{"compound": "BaCu4TiO(PO4)4", "space_group": "P4212", "method": "r2SCAN and HSE06", "largest shear thickness coupling k2 [%]": 0.0, "largest clamped film e31f [C/m²]": 0.00, "largest harvesting figure [GPa]": 0}
{"compound": "SnGaPtCa", "space_group": "No. 12", "method": "r2SCAN meta-GGA", "states at the Fermi level per eV per atom of its element (Ca 3d)": 0.25, "states at the Fermi level per eV per atom of its element (Pt 5d)": 0.16, "states at the Fermi level per eV per atom of its element (Ga 4s)": 0.043, "states at the Fermi level per eV per atom of its element (Ga 4p)": 0.25, "states at the Fermi level per eV per atom of its element (Sn 5s)": 0.049, "states at the Fermi level per eV per atom of its element (Sn 5p)": 0.29}
{"compound": "Rh₆Sc₂B", "space_group": "No. 225", "method": "r2SCAN meta-GGA", "bulk modulus [GPa]": 214}
{"compound": "Ga₃ZnIr₄Ca₂", "space_group": "No. 115", "method": "r2SCAN meta-GGA", "absorption of a small sphere in water (400 to 700 nm) [μm²/μm³]": 16, "absorption of a small sphere in water (700 to 1350 nm) [μm²/μm³]": 5.0}
{"compound": "Ag2MnInSe4", "space_group": "I-4", "system": "at 300 K", "method": "r2SCAN+rVV10", "frequency below which heat is carried (50%) [cm-1]": 20, "frequency below which heat is carried (90%) [cm-1]": 76}
{"compound": "alpha-AuO₂F₆", "system": "at 1 gigapascals", "method": "HSE06+D3(BJ)", "lowest optical phonon at the zone centre (negative if imaginary) [cm⁻¹]": 61.97}
{"compound": "Al₂ZnSe₄", "space_group": "No. 6", "method": "r2SCAN+rVV10 shifted to the HSE06 gap", "calculated onset above band gap [eV]": 1.07, "onset of direct absorption at 10 per μm [eV]": 4.09, "direct absorption at 589 nm [per μm]": 0.00, "efficiency of an ideal solar cell 0.5 μm thick by direct absorption [%]": 4.9}
{"compound": "HgB4O7", "space_group": "Cmcm", "method": "MS1", "mean electron mass [electron masses]": 0.78}
{"compound": "non-crystalline La₂O₃", "system": "Ca interstitial, site average", "method": "HSE06 hybrid DFT", "remark": "this method missed its lab check; a learned potential made the glass; only 2 of 4 sites gave a value", "vertical level above valence band (charge +1 to +2) [eV]": 2.84, "vertical level below conduction band (charge +1 to +2) [eV]": 1.90}
{"compound": "MoNb₂Ti", "space_group": "No. 225", "method": "OFR2", "density of states within about 0.2 eV of the Fermi level [states/eV per atom]": 1.486, "mean Fermi velocity [10⁵ m/s]": 4.430}
{"compound": "Sc2CoSi3", "space_group": "Cm", "method": "r2SCAN meta-GGA", "plasma frequency [eV]": 3.19, "rms Fermi velocity [×10⁵ m/s]": 3.28, "resistivity times mean free path [×10⁻¹⁶ Ω m²]": 17.3, "lowest plasma frequency [eV]": 2.71, "highest plasma frequency [eV]": 3.45, "resistivity times mean free path along best axis [×10⁻¹⁶ Ω m²]": 15.0}
{"compound": "AlNi₂Y₂", "space_group": "No. 71", "method": "r2SCAN meta-GGA", "energy of formation [eV per atom]": -0.52}
{"compound": "WTiCAs", "space_group": "No. 186", "method": "r2SCAN meta-GGA", "energy of formation [eV per atom]": -0.58}
{"compound": "non-crystalline Al₂HfO₅", "system": "Se replacing O", "method": "HSE06 hybrid DFT", "remark": "this method missed its lab check; a learned potential made the glass", "standard deviation over sites of the vertical level above valence band (charge +2 to +1) [eV]": 0.58, "standard deviation over sites of the vertical level above valence band (charge +1 to +2) [eV]": 0.47, "standard deviation over sites of the vertical level above valence band (charge +1 to 0) [eV]": 0.53, "standard deviation over sites of the vertical level above valence band (charge 0 to +1) [eV]": 0.46}
{"compound": "TaNpRb₂S₆", "space_group": "No. 166", "method": "r2SCAN+rVV10", "sizes of spin moments (with spin-orbit coupling, Np) [μB]": 1.98}
{"compound": "C5H5ClN2", "space_group": "P21/c", "method": "r2SCAN+rVV10", "electrons per atom (filled shells, C 2p)": 2.7, "band centre from the valence band top (filled shells, C 2p) [eV]": -5.60, "electrons per atom (filled shells, H 1s)": 0.6, "band centre from the valence band top (filled shells, H 1s) [eV]": -6.83, "electrons per atom (filled shells, N 2p)": 3.8, "band centre from the valence band top (filled shells, N 2p) [eV]": -5.08}
{"compound": "CdSO₃", "space_group": "No. 14", "method": "r2SCAN with spin–orbit coupling", "valence spin splitting [meV]": 0.00, "valence spin splitting coefficient α [eV Å]": 0.00, "conduction spin splitting [meV]": 0.00, "conduction spin splitting coefficient α [eV Å]": 0.00}
{"compound": "Bi₂AcNa₃Se₆", "space_group": "No. 12", "method": "r2SCAN+rVV10", "energy above hull [meV/atom]": 1, "cohesive energy [eV/atom]": 3.62, "density [g/cm³]": 5.96, "formation energy with spin-orbit coupling [eV/atom]": -1.185}
{"compound": "1T-ZrS₂", "system": "P replacing S, at the defect's most favorable μ limit", "method": "r2SCAN+rVV10 with HSE06 band edges", "formation energy with Fermi level in mid gap [eV]": 1.69}
{"compound": "In₅CuSe₈", "space_group": "No. 216", "method": "r2SCAN+rVV10", "mean phonon frequency (Cu) [cm-1]": 104, "mean phonon frequency (In) [cm-1]": 113, "mean phonon frequency (Se) [cm-1]": 145}
{"compound": "AlAuBaGe₂", "space_group": "No. 107", "method": "r2SCAN meta-GGA", "unscreened plasma energy of free electrons [eV]": 5.54, "least unscreened plasma energy over polarisations [eV]": 4.19, "lowest plasmon [eV]": 11.83, "plasmonic quality −ε1/ε2 at 633 nm": 0.37, "sunlight absorbed by an opaque piece [%]": 38}
{"compound": "La₃BS₆", "space_group": "No. 36", "method": "r2SCAN meta-GGA", "elastic constant (C44) [GPa]": 20.4, "elastic constant (C55) [GPa]": 18.6, "elastic constant (C66) [GPa]": 22.6}
{"compound": "Sc₆Si₂BiSe₃", "space_group": "No. 12", "method": "r2SCAN meta-GGA", "resistivity times mean free path along worst axis [×10⁻¹⁶ Ω m²]": 40.5}
{"compound": "AlHf₂N MAX phase", "method": "DFT (PBEsol)", "lowest optical phonon at the zone centre (negative if imaginary) [cm⁻¹]": 58.62}